Formula & Symmetry & Case & Theory & Result & lab value \\
\hline
monoclinic Fe3Co4Pd & Pm & (001)-plane biaxial strain: +1.5% & LDA & density of electronic states g(E) within roughly 0.2 eV on either side of the Fermi level 0.981 states/eV per atom; spin polarization near the Fermi level -59.28 %; maximum site-projected spin moment 2.590 μB & - \\
La3Al & Pm-3m & - & r²SCAN & density of electronic states g(E) within roughly 0.2 eV on either side of the Fermi level 1.230 states/eV per atom; Drude plasma energy ħω_p averaged over directions 4.150 eV; product of resistivity and electron mean free path, averaged over directions 11.04 10⁻¹⁶ Ω m² & - \\
tetrataenite (NiFe) & - & under uniaxial strain of +2.25% in the [110] direction & r²SCAN & density of electronic states g(E) within roughly 0.2 eV on either side of the Fermi level 0.611 states/eV per atom; mean carrier speed at the Fermi energy 5.264 10⁵ m/s; spin polarization near the Fermi level -55.91 %; maximum site-projected spin moment 2.956 μB & unstrained Fe0.5Ni0.5 (alloy, Fm-3m): ordered moment = 2.6 μB (for Fe, neutron diffraction and magnetometry) \\
hexagonal SrPd2In & P6_3/mmc & - & PBEsol & density of electronic states g(E) within roughly 0.2 eV on either side of the Fermi level 0.474 states/eV per atom; polycrystalline shear modulus in the Voigt-Reuss-Hill approximation 25.69 GPa; Hill-averaged Young's modulus 65.67 GPa; C11 127.3 GPa; C12 62.66 GPa; C13 18.54 GPa & - \\
hexagonal MoSiB4 & P6/mmm & using the MoAlB4 cell parameters & r²SCAN & density of electronic states g(E) within roughly 0.2 eV on either side of the Fermi level 0.479 states/eV per atom; Drude plasma energy ħω_p averaged over directions 6.616 eV; in-plane Drude plasma frequency 6.918 eV; intraband plasma energy for polarisation parallel to the c axis 5.966 eV; product of resistivity and electron mean free path, averaged over directions 6.701 10⁻¹⁶ Ω m²; in-plane ρ0 × λ (⊥ c) 6.211 10⁻¹⁶ Ω m² & - \\
monoclinic GaAl3N3As & Pm & under uniaxial strain of -0.8% in the [100] direction & MS-PBEl & density of electronic states g(E) within roughly 0.2 eV on either side of the Fermi level 0.060 states/eV per atom; strain energy 0.712 meV/atom; uniaxial normal stress (compression negative) -1.992 GPa & - \\
tetragonal Nb4ZrFe5 & P4/mmm & at a pressure of 6 GPa & PBEsol & density of electronic states g(E) within roughly 0.2 eV on either side of the Fermi level 0.877 states/eV per atom; spin polarization near the Fermi level 64.06 %; polycrystalline shear modulus in the Voigt-Reuss-Hill approximation 58.59 GPa; Hill-averaged Young's modulus 162.1 GPa; C11 326.9 GPa; C12 183.8 GPa & - \\
tetragonal MnFePt2 & I-4m2 & - & HSE06 & density of electronic states g(E) within roughly 0.2 eV on either side of the Fermi level 0.322 states/eV per atom; spin polarization near the Fermi level 19.83 %; maximum site-projected spin moment 4.381 μB & - \\
Y2BiTe & R-3m & - & r²SCAN & density of electronic states g(E) within roughly 0.2 eV on either side of the Fermi level 0.413 states/eV per atom; mean carrier speed at the Fermi energy 6.534 10⁵ m/s & - \\
rhombohedral In3BPSb3 & R3m & using the In3BAsSb3 cell parameters & AM05 & density of electronic states g(E) within roughly 0.2 eV on either side of the Fermi level 0.088 states/eV per atom & - \\
orthorhombic TiMo2 & Fmmm & - & r²SCAN & density of electronic states g(E) within roughly 0.2 eV on either side of the Fermi level 0.956 states/eV per atom; mean carrier speed at the Fermi energy 4.814 10⁵ m/s; polycrystalline shear modulus in the Voigt-Reuss-Hill approximation 81.50 GPa; Hill-averaged Young's modulus 216.2 GPa; ν (Hill average) 0.327; longitudinal sound speed in the polycrystalline material 6.143 km/s & - \\
tetragonal Ti8Ni & I4/mmm & - & PBEsol & density of electronic states g(E) within roughly 0.2 eV on either side of the Fermi level 1.725 states/eV per atom & - \\
SnGe5 & Imm2 & +1.5% biaxial strain in the (010) plane & PBEsol & density of electronic states g(E) within roughly 0.2 eV on either side of the Fermi level 0.050 states/eV per atom; strain energy 4.571 meV/atom; mean in-plane normal stress in the tension-positive convention 1.921 GPa & - \\
monoclinic MnFeCo3PtNi2 & P2/m & (001)-plane biaxial strain: +2.4% & PBEsol & density of electronic states g(E) within roughly 0.2 eV on either side of the Fermi level 1.085 states/eV per atom; spin polarization near the Fermi level -27.17 %; maximum site-projected spin moment 3.050 μB; strain energy 15.72 meV/atom; mean in-plane normal stress in the tension-positive convention 9.144 GPa & - \\
LaAg5 & F-43m & - & PBEsol & density of electronic states g(E) within roughly 0.2 eV on either side of the Fermi level 0.540 states/eV per atom; polycrystalline shear modulus in the Voigt-Reuss-Hill approximation 29.34 GPa; Hill-averaged Young's modulus 79.88 GPa; C11 132.5 GPa; C12 77.51 GPa; C44 30.65 GPa & - \\
monoclinic SnGe & C2/m & (001)-plane biaxial strain: +1.6% & vdW-DF2 & density of electronic states g(E) within roughly 0.2 eV on either side of the Fermi level 0.055 states/eV per atom & - \\